## RbLaPbF6 in P3, no. 143
SevenNet-0 (machine-learned potential) results
elastic constant C44: 19.56 GPa
Poisson's ratio (Hill average): 0.314
longitudinal speed of sound in a polycrystal: 3.578 km/s
transverse speed of sound in a polycrystal: 1.863 km/s
elastic Debye temperature: 242.2 K

## CrCo8 in I4/mmm, no. 139
MEAM (force field) results
elastic constant C44: 91.13 GPa
Poisson's ratio (Hill average): 0.325
longitudinal speed of sound in a polycrystal: 5.851 km/s
transverse speed of sound in a polycrystal: 2.981 km/s
elastic Debye temperature: 446.2 K

## TiMoNbIr in F-43m
PBEsol results
elastic constant C44: 90.07 GPa
Drude plasma energy (mean over directions): 3.572 eV
resistivity times mean free path, ρλ (mean over directions): 14.64 10⁻¹⁶ Ω m²
Poisson's ratio (Hill average): 0.311
longitudinal speed of sound in a polycrystal: 5.726 km/s
transverse speed of sound in a polycrystal: 2.999 km/s

## RuAl7 in P4/mmm, no. 123
PET-OMat-S (machine-learned potential) results
elastic constant C44: 17.47 GPa
Poisson's ratio (Hill average): 0.370
longitudinal speed of sound in a polycrystal: 6.015 km/s
transverse speed of sound in a polycrystal: 2.735 km/s
elastic Debye temperature: 368.7 K

## ordered Ge0.6Sn0.4SSe in P3m1, no. 156
rVV10 results
elastic constant C44: 8.38 GPa
Poisson's ratio (Hill average): 0.305

## SrPdPO6 in P312, no. 149
HSE06 results
elastic constant C44: 42.70 GPa
Poisson's ratio (Hill average): 0.306
longitudinal speed of sound in a polycrystal: 6.451 km/s
transverse speed of sound in a polycrystal: 3.409 km/s
elastic Debye temperature: 491.3 K

## Fe2Ni3Cu in P4/mmm
SevenNet-0 (machine-learned potential) results
elastic constant C44: 54.91 GPa
Poisson's ratio (Hill average): 0.376
longitudinal speed of sound in a polycrystal: 4.813 km/s
transverse speed of sound in a polycrystal: 2.145 km/s
elastic Debye temperature: 319.9 K

## Na6OTe2 in P-3m1
SevenNet-l3i5 (machine-learned potential) results
elastic constant C44: 14.98 GPa
Poisson's ratio (Hill average): 0.252
longitudinal speed of sound in a polycrystal: 3.723 km/s
transverse speed of sound in a polycrystal: 2.144 km/s
elastic Debye temperature: 246.1 K

## Mg2RuIn in P6_3/mmc, no. 194
MACE-MPA-0 (machine-learned potential) results
elastic constant C44: 25.96 GPa
Poisson's ratio (Hill average): 0.336
longitudinal speed of sound in a polycrystal: 4.395 km/s
transverse speed of sound in a polycrystal: 2.183 km/s
elastic Debye temperature: 269.1 K

## MgY2In in Fm-3m, no. 225
r2SCAN results
elastic constant C44: 57.48 GPa
Poisson's ratio (Hill average): 0.261

## Sc3Ga2Al2N7 in R3m, no. 160
PET-OMAD-S (machine-learned potential) results
elastic constant C44: 129.6 GPa
Poisson's ratio (Hill average): 0.229
longitudinal speed of sound in a polycrystal: 8.948 km/s
transverse speed of sound in a polycrystal: 5.304 km/s
elastic Debye temperature: 816.1 K

## Ti3MoRh2 in P4/mmm
PET-OMat-S (machine-learned potential) results
elastic constant C44: 50.75 GPa
Poisson's ratio (Hill average): 0.366
longitudinal speed of sound in a polycrystal: 5.530 km/s
transverse speed of sound in a polycrystal: 2.540 km/s
elastic Debye temperature: 343.8 K

## BaCa2PBi in P4mm, no. 99
PET-MAD-S 1.6 (machine-learned potential) results
elastic constant C44: 10.98 GPa
Poisson's ratio (Hill average): 0.269
longitudinal speed of sound in a polycrystal: 3.472 km/s
transverse speed of sound in a polycrystal: 1.953 km/s
elastic Debye temperature: 191.2 K

## WTi5C3N3 in P4mm, no. 99
PET-MAD-S 1.6 (machine-learned potential) results
elastic constant C44: 121.7 GPa
Poisson's ratio (Hill average): 0.257
longitudinal speed of sound in a polycrystal: 8.317 km/s
transverse speed of sound in a polycrystal: 4.756 km/s
elastic Debye temperature: 732.5 K

## ScTiNi4Al2 in P-6m2, no. 187
SevenNet-l3i5 (machine-learned potential) results
elastic constant C44: 39.80 GPa
Poisson's ratio (Hill average): 0.360
longitudinal speed of sound in a polycrystal: 6.135 km/s
transverse speed of sound in a polycrystal: 2.871 km/s
elastic Debye temperature: 400.0 K

## ordered Cd0.2Zn0.8Se0.2Te0.8 in R3m, no. 160
Stillinger-Weber (force field) results
elastic constant C44: 21.59 GPa
Poisson's ratio (Hill average): 0.319
longitudinal speed of sound in a polycrystal: 3.822 km/s
transverse speed of sound in a polycrystal: 1.969 km/s
elastic Debye temperature: 215.7 K

## Sc2TiIn in P4/mmm, no. 123, in the Sc2ZrIn lattice
PET-OMat-S (machine-learned potential) results
elastic constant C44: 54.20 GPa
Poisson's ratio (Hill average): 0.280
longitudinal speed of sound in a polycrystal: 4.479 km/s
transverse speed of sound in a polycrystal: 2.476 km/s
elastic Debye temperature: 287.9 K

## MgAl2SnO6 in R3, no. 146
SevenNet-l3i5 (machine-learned potential) results
elastic constant C44: 89.59 GPa
Poisson's ratio (Hill average): 0.268
longitudinal speed of sound in a polycrystal: 8.018 km/s
transverse speed of sound in a polycrystal: 4.512 km/s
elastic Debye temperature: 692.4 K

## BaSrPCl in R3m, no. 160
PET-MAD-S 1.6 (machine-learned potential) results
elastic constant C44: 17.88 GPa
Poisson's ratio (Hill average): 0.233
longitudinal speed of sound in a polycrystal: 3.758 km/s
transverse speed of sound in a polycrystal: 2.217 km/s
elastic Debye temperature: 228.4 K

## Ag8Si in I4/mmm, no. 139
GFN1-xTB (tight binding) results
elastic constant C44: 27.93 GPa
Poisson's ratio (Hill average): 0.422
longitudinal speed of sound in a polycrystal: 3.986 km/s
transverse speed of sound in a polycrystal: 1.462 km/s
elastic Debye temperature: 187.4 K

## CuSiP2 in I-42d, no. 122
PET-OMAD-S (machine-learned potential) results
elastic constant C44: 22.04 GPa
Poisson's ratio (Hill average): 0.422

## Hf3ScAg4 in I4mm
MACE-MPA-0 (machine-learned potential) results
elastic constant C44: 76.80 GPa
Poisson's ratio (Hill average): 0.309
longitudinal speed of sound in a polycrystal: 4.056 km/s
transverse speed of sound in a polycrystal: 2.131 km/s
elastic Debye temperature: 263.4 K

## Co7Al in Fm-3m
PBEsol results
elastic constant C44: 140.9 GPa
largest spin moment on one atom: 1.468 μB
Poisson's ratio (Hill average): 0.319
longitudinal speed of sound in a polycrystal: 6.328 km/s
transverse speed of sound in a polycrystal: 3.263 km/s
elastic Debye temperature: 494.6 K

## Al7NP6 in R3m, no. 160
MACE-MPA-0 (machine-learned potential) results
elastic constant C44: 37.36 GPa
Poisson's ratio (Hill average): 0.334
Vickers hardness (empirical estimate): 5.526 GPa
longitudinal speed of sound in a polycrystal: 7.836 km/s
transverse speed of sound in a polycrystal: 3.909 km/s
elastic Debye temperature: 487.2 K

## PbGeTeO6 in P-6c2
MACE-MPA-0 (machine-learned potential) results
elastic constant C44: 25.51 GPa
Poisson's ratio (Hill average): 0.314
longitudinal speed of sound in a polycrystal: 4.749 km/s
transverse speed of sound in a polycrystal: 2.474 km/s
elastic Debye temperature: 339.2 K

## Mn2GaSi in P4/mmm, no. 123
PET-OMat-S (machine-learned potential) results
elastic constant C44: 59.98 GPa
Poisson's ratio (Hill average): 0.355
longitudinal speed of sound in a polycrystal: 5.521 km/s
transverse speed of sound in a polycrystal: 2.617 km/s
elastic Debye temperature: 376.8 K

## MgTa2Ti in P4/mmm, no. 123
HSE06 results
elastic constant C44: 59.26 GPa

## Sc3CoCu2 in P4/mmm, no. 123
MACE-MPA-0 (machine-learned potential) results
elastic constant C44: 42.26 GPa
Poisson's ratio (Hill average): 0.291
longitudinal speed of sound in a polycrystal: 5.211 km/s
transverse speed of sound in a polycrystal: 2.831 km/s
elastic Debye temperature: 368.5 K

## ordered Rb1.5K0.5S in P-4m2, no. 115
BLYP results
elastic constant C44: 5.58 GPa
Poisson's ratio (Hill average): 0.288
longitudinal speed of sound in a polycrystal: 3.151 km/s
transverse speed of sound in a polycrystal: 1.719 km/s
elastic Debye temperature: 165.8 K

## KLiPdF6 in P312
SevenNet-0 (machine-learned potential) results
elastic constant C44: 14.08 GPa
Poisson's ratio (Hill average): 0.308
longitudinal speed of sound in a polycrystal: 3.695 km/s
transverse speed of sound in a polycrystal: 1.946 km/s
elastic Debye temperature: 258.5 K

## Zr2NbMo3 in R-3m, no. 166
PET-OMAD-S (machine-learned potential) results
elastic constant C44: 34.04 GPa
Poisson's ratio (Hill average): 0.392
longitudinal speed of sound in a polycrystal: 5.024 km/s
transverse speed of sound in a polycrystal: 2.114 km/s
elastic Debye temperature: 270.5 K

## ordered Hg0.5Zn0.5Te in P6_3mc, no. 186
PET-OMAD-S (machine-learned potential) results
elastic constant C44: 13.92 GPa
Poisson's ratio (Hill average): 0.346
longitudinal speed of sound in a polycrystal: 3.028 km/s
transverse speed of sound in a polycrystal: 1.468 km/s
elastic Debye temperature: 156.0 K